## HoMnPS (No. 164)
r²SCAN+rVV10 results
volume of the unit cell (Z = 2): 173.2 Å³

## Pd4Al3Sn (No. 146)
PBE results
volume of the unit cell (hexagonal axes): 379.6 Å³
number of formula units Z: 3

## BaCoNiAs2 (No. 119)
SevenNet-0 (machine-learned potential) results
volume of the unit cell (10 atoms): 201.7 Å³

## Na2PdH6 (Fm-3m)
HSE06 results
volume of the unit cell: 390.6 Å³
number of atoms in the cell: 36

## GaAl3N2P2 (No. 156)
PBEsol results
volume of the unit cell: 122.1 Å³
number of atoms in the cell: 8

## AlPb2TaO6 (No. 38)
SevenNet-l3i5 (machine-learned potential) results
volume of the unit cell (20 atoms): 251.8 Å³

## Sr2CeI6 (No. 12)
r²SCAN+rVV10 results
volume of the unit cell: 792.4 Å³
number of formula units Z: 2

## Sr3V2O8 (No. 167)
r²SCAN results
volume of the unit cell (hexagonal axes): 1099 Å³
number of formula units Z: 6

## Ti6N (No. 65)
PBEsol results
volume of the unit cell: 205.4 Å³
number of atoms in the cell: 14

## Ti2AuC MAX phase
HISS results
volume of the unit cell: 108.8 Å³
number of atoms in the cell: 8
volume per atom: 13.59 Å³

## Ti5Ge3 (P63/mcm)
PET-OMat-S (machine-learned potential) results
volume of the unit cell (Z = 2): 259.6 Å³

## TiSe2 (No. 186)
LDA results
volume of the unit cell: 121.4 Å³
number of formula units Z: 2